HSE06 hybrid DFT predicts that C (space group Immm) has a calculated band gap of 1.36 eV. In experiments on C (diamond, Fd-3m), the band gap is 5.45 eV (undoped).
HSEsol predicts that Ca1 F2 (space group Fm3̄m) has a bulk modulus of 91 GPa. When it is measured, the bulk modulus is 84.5 GPa (fluorite, 298 K, adiabatic, from single-crystal elastic constants, pulse ultrasonic).
r2SCAN meta-GGA gives Gd1 O4 Ru1 (space group C2/c) a mean phonon frequency (Gd) of 131 cm-1, a mean phonon frequency (Ru) of 256 cm-1 and a mean phonon frequency (O) of 430 cm-1.
DFT (PBEsol) gives ordered Cd₀.₄Zn₀.₆O (space group Cm) (-1.2% [100] uniaxial strain) a lowest optical phonon at the zone centre (negative if imaginary) of 52.51 cm⁻¹.